Calculated properties

Compound  Space group  System  Functional  Remark  Result
(30-1) Mg1 Se2 Zn1 surface  Cm  top layer Mg1 Se2 Zn1, then Mg1 Se2 Zn1, from the bulk band edges  r2SCAN+rVV10  -  surface electron affinity 3.8 eV
(100) S3 Sc1 Y1 surface  Pnma  top layer 2 S, then Y, from the bulk band edges  r²SCAN  -  surface electron affinity 3.9 eV
(001) Fe4 O5 surface  Cmcm  top layer Fe, then O and FeO, from the bulk band edges  r2SCAN+U  -  surface electron affinity 4.7 eV
(100) F3 In1 Mn1 surface  Ama2  8.1 Å film  HSEsol  not the ground state  surface electron affinity 2.5 eV
Cu2InGaTe4  I-42m  (101) surface, ending in half a plane of In over Te, from the bulk band edges  r2SCAN+rVV10  -  surface electron affinity 4.7 eV
(010) Ca1 Hf1 La2 O6 surface  P21/c  6.0 Å film  BEEF-vdW  -  surface electron affinity 2.6 eV
(211) P12 Ru4 Th1 surface  Im-3  top layer P, then ThRu (out of ThRu2) and P, from the bulk band edges  r²SCAN  -  surface electron affinity 3.9 eV
(100) Ba1 Cu2 F2 S2 Sr1 surface  P4mm  top layer BaCuSF, then SrCuSF, from the bulk band edges  r²SCAN  -  surface electron affinity 0.9 eV
(001) Bi1 Cr1 F1 O4 surface  C2/m  top layer O, then CrO, from the bulk band edges  HSE  -  surface electron affinity 5.8 eV
(001) cotunnite-type BaF2 surface  -  top layer F, then Ba, from the bulk band edges  r²SCAN  -  surface electron affinity -0.8 eV
Sb2SeS2  -  sheet, +1.5% biaxial strain in its plane  GGA-PBEsol  -  electron affinity 4.5 eV
(101) zircon-type GdVO4 surface  -  top layer Gd, then 2 O, from the bulk band edges  HSE  -  surface electron affinity 2.1 eV
La5Mo2O12  P1  (010) surface, ending in O (out of 4 O) over LaMo2O4, from the bulk band edges  r2SCAN+U  -  surface electron affinity 3.9 eV
(100) Bi2 O5 Ti1 surface  Pnma  top layer O, then O and Bi, from the bulk band edges  HSE  -  surface electron affinity 2.9 eV
(110) C2 Ge2 Si3 Sn1 surface  Fmm2  12.3 Å film  HSE  -  surface electron affinity 4.3 eV